Calculations on ordered Mg0.5Hg0.5Se [No. 8] with r²SCAN+rVV10 yield a shortest Mg–Se distance of 2.56 angstrom and a shortest Hg–Se distance of 2.66 angstrom.
With r2SCAN, we obtain for Zn5CuNi [No. 123] a shortest Ni–Zn distance of 2.43 angstrom, a closest Zn–Zn contact distance of 2.56 angstrom and a shortest Cu–Zn distance of 2.58 angstrom.
Calculations on ZnRh6Sc5 [No. 71] with r2SCAN yield a shortest Sc–Rh distance of 2.65 angstrom and a shortest Rh–Zn distance of 2.74 angstrom.
With r2SCAN, we obtain for In3Mg2La2 [No. 63] a closest In–In contact distance of 2.78 angstrom, a shortest Mg–In distance of 2.87 angstrom and a shortest La–In distance of 3.40 angstrom.